Compound & Symmetry & Functional & Result \\
\hline
Ca2ZrWO6 & P21/c & r²SCAN+U & rms vibrational amplitude of Ca in the a direction at 298 K 0.084 Å; Ca rms displacement from equilibrium along b, ⟨u_b²⟩^(1/2), at 298 K 0.079 Å; square root of the c-axis mean-square displacement (MSD) of Ca at 298 K 0.090 Å; rms vibrational amplitude of Zr in the a direction at 298 K 0.060 Å; Zr rms displacement from equilibrium along b, ⟨u_b²⟩^(1/2), at 298 K 0.056 Å; square root of the c-axis mean-square displacement (MSD) of Zr at 298 K 0.060 Å \\
CrGaS$_3$ & #15 & r2SCAN & elastic stiffness C11 136 GPa; elastic stiffness C12 52.1 GPa; elastic stiffness C13 50.4 GPa; elastic stiffness C22 153 GPa; elastic stiffness C23 56.1 GPa; elastic stiffness C33 156 GPa \\